rhombohedral MgS5Zn4 [R3m, no. 160] by r²SCAN => volume of the conventional unit cell (hexagonal axes) 605.0 Å³, number of atoms in the cell 30, volume per atom 20.17 Å³
CuGeSiO5 [P21/m] by r²SCAN+U+rVV10 => volume of the conventional unit cell 188.8 Å³, number of atoms in the cell 16
hexagonal AlGaTe2 [P-6m2, no. 187] by optB86b-vdW => volume of the conventional unit cell (8 atoms) 247.5 Å³
orthorhombic Cu3O4Sr [Cmmm, no. 65] by r²SCAN+U => volume of the conventional unit cell 213.0 Å³, number of atoms in the cell 16
hexagonal KLuPo2 [P6_3/mmc, no. 194] by r²SCAN => volume of the conventional unit cell (Z = 2) 297.6 Å³, volume per atom 37.19 Å³
rhombohedral calcium zirconium trioxide [R3c, no. 161] by r²SCAN => volume of the conventional unit cell (hexagonal axes, 30 atoms) 397.5 Å³
hexagonal CsScTe2 [P6_3/mmc, no. 194] by r²SCAN => volume of the conventional unit cell 290.4 Å³, number of atoms in the cell 8, volume per atom 36.30 Å³
tetragonal Mg2STe [P-4m2, no. 115] by PET-OMat-S (machine-learned potential) => volume of the conventional unit cell (4 atoms) 113.1 Å³
Rb2CaZn2S4 [C2/m] by HSE => volume of the conventional unit cell (18 atoms) 458.4 Å³
Cd4Bi2O [I4/mmm] by r²SCAN+rVV10 => volume of the conventional unit cell (14 atoms) 326.6 Å³
rhombohedral Mg2S5Sn3 [R-3m, no. 166] by r²SCAN => volume of the conventional unit cell (hexagonal axes) 655.7 Å³, number of formula units Z 3
SrCa2Cd [P4mm] by DFT-LDA => volume of the conventional unit cell (Z = 1) 137.1 Å³, volume per atom 34.26 Å³
rhombohedral MnO5Sr4 [R3m, no. 160] by r²SCAN+U => volume of the conventional unit cell (hexagonal axes, 60 atoms) 973.2 Å³, volume per atom 16.22 Å³
CuHg2InTe4 [Cm] by vdW-DF => volume of the conventional unit cell 583.6 Å³, number of formula units Z 2, volume per atom 36.47 Å³
hexagonal MgZn5 [P-62m, no. 189] by r²SCAN (remark: doubtful) => volume of the conventional unit cell 95.22 Å³, number of formula units Z 1
rhombohedral S3SnTi [R-3, no. 148] by r²SCAN+rVV10 => volume of the conventional unit cell (hexagonal axes, 30 atoms) 656.1 Å³, volume per atom 21.87 Å³
monoclinic Ba2BiO6Ta [C2/m, no. 12] by MACE-MPA-0 (machine-learned potential) => volume of the conventional unit cell 326.3 Å³, number of atoms in the cell 20
Zn2SeCl2 [P-4m2] by r²SCAN+rVV10 => volume of the conventional unit cell (Z = 4) 461.4 Å³, volume per atom 23.07 Å³
rhombohedral ZnIn2S4 [R3m] by r²SCAN+D3(BJ) => volume of the conventional unit cell (hexagonal axes, 21 atoms) 476.1 Å³
monoclinic C4Hf2NbTa3 [C2, no. 5] by r²SCAN => volume of the conventional unit cell 274.7 Å³, number of formula units Z 2
rhombohedral barium carbodiimide [R-3m, no. 166] by GGA-PBEsol => volume of the conventional unit cell (hexagonal axes) 190.0 Å³, number of atoms in the cell 12
face-centered cubic gold by CHGNet 0.3.0 (machine-learned potential) => volume of the conventional unit cell (4 atoms) 72.60 Å³
Sr7Ag7CuHg(AsO4)8 [P1] by r²SCANh => volume of the conventional unit cell (56 atoms) 828.8 Å³
rock-salt TiN [Fm-3m] by rev-vdW-DF2 => volume of the conventional unit cell (Z = 4) 75.66 Å³, volume per atom 9.458 Å³
rhombohedral scandium orthoaluminate [R3c, no. 161] by PW91 => volume of the conventional unit cell (hexagonal axes, 30 atoms) 301.0 Å³
Sn3Ge2 [Imm2] by GFN1-xTB (tight binding) => volume of the conventional unit cell 588.2 Å³, number of formula units Z 4
triclinic BrCl3Ti [P1, no. 1] by DFT-LDA => volume of the conventional unit cell (10 atoms) 234.6 Å³
FeSeI [I212121] by r²SCAN+rVV10 => volume of the conventional unit cell (Z = 4) 366.7 Å³
rhombohedral AuIO2Sr2 [R-3m, no. 166] by vdW-DF => volume of the conventional unit cell (hexagonal axes) 478.7 Å³, number of atoms in the cell 18
monoclinic Hf2In5Zn2Zr2 [Pm, no. 6] by GGA-PBEsol => volume of the conventional unit cell (11 atoms) 220.9 Å³, volume per atom 20.08 Å³
tetragonal Nb3O10RbSr2 [P4/mbm, no. 127] by r²SCAN => volume of the conventional unit cell (32 atoms) 466.6 Å³
hexagonal PtZn3 [P-6m2, no. 187] by MACE-MPA-0 (machine-learned potential) => volume of the conventional unit cell (Z = 1) 59.75 Å³